## GaTi6VO16 (Pm)
r2SCAN+rVV10 results
cell volume V (24 atoms): 246.5 Å³

## CsTaN2Br6 (I-4m2)
r2SCAN+rVV10 results
cell volume V: 607.6 Å³
number of atoms in the cell: 20

## BaTa2S4 (Pbcm)
r2SCAN+rVV10 results
cell volume V (Z = 4): 612.1 Å³

## FeSi-type OsSi (P213)
r2SCAN results
cell volume V: 107.7 Å³
number of formula units Z: 4
volume per atom: 13.46 Å³

## BaSrIn2Ge2 (P63/mmc)
r2SCAN results
cell volume V: 354.7 Å³
number of atoms in the cell: 12

## calcite-type VBO3
r2SCAN results
cell volume V (hexagonal axes, 30 atoms): 268.5 Å³

## 1T-TiTe2 (P-3m1)
r2SCAN+D3(BJ)-ATM results
cell volume V (3 atoms): 81.74 Å³

## Sr2HfAlO6 (Fm-3m)
SCAN results
cell volume V: 487.8 Å³
number of atoms in the cell: 40

## TiVRhAl (F-43m)
r2SCAN results
cell volume V (Z = 4): 232.3 Å³

## YTaB4 (P6/mmm)
r2SCAN results
cell volume V (6 atoms): 61.98 Å³

## Sr2Ag (Pnnm)
AM05 results
cell volume V: 244.7 Å³
number of formula units Z: 2

## Ti3Zn3N (Fd-3m)
r2SCAN results
cell volume V (Z = 16): 1482 Å³
volume per atom: 13.23 Å³

## Cr2CoB2 (Immm)
r2SCAN results
cell volume V: 86.05 Å³
number of formula units Z: 2
volume per atom: 8.605 Å³

## CaLa3Ge2 (Pmc21)
r2SCAN results
cell volume V (12 atoms): 360.6 Å³

## CaLa6Zn2 (C2/m)
r2SCAN results
cell volume V: 589.1 Å³
number of formula units Z: 2
volume per atom: 32.73 Å³

## Y2O2Te (I4/mmm)
LDA results
cell volume V: 181.3 Å³
number of formula units Z: 2